Task: estimate the r²SCAN+rVV10 result for monoclinic yttrium manganese selenide (Y4MnSe7) (space group Cm, monoclinic).
Answer: energy above the hull (EAH) 22 meV/atom, cohesive energy E_c 5.27 eV atom⁻¹ and crystal density 5.38 g cm⁻³